Calculated properties

| compound | symmetry | functional | formation enthalpy [eV/atom] |
|---|---|---|---|
| cubic CuAl5Se8 | F-43m | DFT (r2SCAN) | -0.91 |